Calculated properties

* Sn4GeSe6 (Cc): r2SCAN+rVV10 shifted to the HSE06 gap refractive index at 589 nm (along a) 4.05, refractive index at 589 nm (along b) 3.56, refractive index at 589 nm (perpendicular to the ab plane) 3.82
* (C4H6O6)(C4H4N2) (P1): hybrid DFT (HSE06) computed band gap 4.37 eV
* NdSO5H (P2_1/c): DFT (r2SCAN) bulk modulus 89 GPa
* orthorhombic FeLuO3: r2SCANh formation energy -2.87 eV/atom
* NpTl3O6 (Fm-3m): r2SCAN shifted to the HSE06 gap direct absorption at 589 nm 3.7 per μm, efficiency of an ideal solar cell 0.5 μm thick by direct absorption 22.6 %
* Cu3Mn (I4/mmm): DFT (r2SCAN) mean Bader basin volume (Mn) 11.2 Å³, mean Bader basin volume (Cu) 12.7 Å³
* AsInO3 (Pna2_1): AM05 (remark: doubtful) hole mass (harmonic mean over directions) 1.664 m_e
* InBi3S6 (P2_1/m): optB86b-vdW formation energy -0.44 eV/atom